Formula  Space group  Theory  Remark  Highest Γ-point phonon frequency [cm^-1]
La₃Ga₅ZrO₁₄  P321, #150  r²SCAN  without LO-TO splitting  752